Simulation summary

With HSE06 hybrid DFT, we obtain for Co5NiGa6 (Cmmm) (remark: other calculations of this phase find no net moment) a net magnetic moment of 5.18 μB per formula unit.
With r²SCAN+rVV10, we obtain for LaRuH4 (Ama2, #40) a total magnetic moment per formula unit of 0.00 μB.
With r²SCAN+rVV10, we obtain for Ni5GaTe2 (I4/mmm, #139) a total magnetic moment of 0.00 μB/formula unit.
Calculations on Si5H6Cl8 (Cm) with r²SCAN+D4 yield a total spin moment per formula unit of 0.00 μB.
Calculations on Pb3SiO8 (Immm) with r2SCAN meta-GGA yield a total spin moment of 0.00 μB per formula unit.
With r2SCAN meta-GGA, we obtain for SrCa2Mg6N6 (P-31m) a total magnetic moment of 0.00 μB/formula unit.
With r2SCAN meta-GGA, we obtain for VCoRuZn (F-43m, #216) a total magnetic moment of 0.00 μB per formula unit.
With r2SCAN meta-GGA, we obtain for Tb2RhAl4Si2 (I4/mmm, #139) (remark: 4f moments left out) a net magnetic moment of 0.00 μB per formula unit.
Calculations on ScCo4Si (P-6m2, #187) with PBE+D2 (remark: another spin order may be lower) yield a total magnetic moment of 4.11 μB per formula unit.
With r²SCAN+rVV10, we obtain for Gd4BiO4Br (C2/m, #12) a total magnetic moment of 0.00 μB per formula unit.
Calculations on Nb2AlN (P-3m1, #164) with r2SCAN meta-GGA yield a total spin moment of 0.00 μB/formula unit.
Calculations on TiSn (P6/mmm) with WC yield a net moment of 0.14 μB/formula unit.
With r2SCAN meta-GGA, we obtain for alpha-Sr2VO4 (I4/mmm, #139) (remark: other calculations of this phase find no net moment) a total spin moment of 1.00 μB/formula unit.
Calculations on Tb3GeSe2 (Immm, #71) with r2SCAN meta-GGA (remark: 4f moments left out) yield a total magnetic moment per formula unit of 0.00 μB.
Calculations on CaRuB (P4/nmm, #129) with r²SCAN+rVV10 yield a net magnetic moment of 0.00 μB per formula unit.
Calculations on Pb4TiO6 (Cc, #9) with r2SCAN meta-GGA yield a net moment of 0.00 μB/formula unit.
Calculations on Cs2TlBiBr6 (Fm-3m, #225) with r2SCAN meta-GGA yield a total magnetic moment of 0.00 μB/formula unit.
With r²SCAN+rVV10, we obtain for YAgHg (P-6m2, #187) a total spin moment per formula unit of 0.00 μB.
Calculations on Ni3Fe3Sn2 (P-6m2) with vdW-DF-C09 (remark: another spin order may be lower) yield a net magnetic moment of 7.22 μB per formula unit.
With r2SCAN meta-GGA, we obtain for BiPO4 (Cmcm, #63) a total magnetic moment of 0.00 μB per formula unit.
Calculations on Tl3UI7 (P1, #1) with r²SCAN+U yield a net moment m per formula unit of 2.00 μB.
With r²SCAN+rVV10, we obtain for CuInSiSe4 (I-4) a total spin moment per formula unit of 0.00 μB.
With r²SCAN+U, we obtain for SrMn3O4 (Pnma, #62) a net moment of 0.00 μB/formula unit.
Calculations on RbY3S4 (R-3m, #166) with r2SCAN meta-GGA yield a magnetic moment of 0.00 μB per formula unit.